{"formula": "Y3Pd7Ga4", "sg": "C2/m", "xc": "r2SCAN meta-GGA", "E_hull [meV atom⁻¹]": 5, "cohesive energy (E_coh) [eV per atom]": 4.63, "density of states at the Fermi energy [per eV per atom]": 0.41, "unrenormalised electronic heat capacity coefficient [mJ/(mol K²)]": 13.4, "mass density [g/cm3]": 8.64}
{"formula": "CF₂Th₂", "sg": "P3̄m1, #164", "xc": "r2SCAN meta-GGA", "E_hull [meV atom⁻¹]": 0.0, "cohesive energy (E_coh) [eV per atom]": 6.70, "density of states at the Fermi energy [per eV per atom]": 0.28, "unrenormalised electronic heat capacity coefficient [mJ/(mol K²)]": 3.30, "mass density [g/cm3]": 9.97, "formation enthalpy with spin-orbit coupling [eV per atom]": -2.435}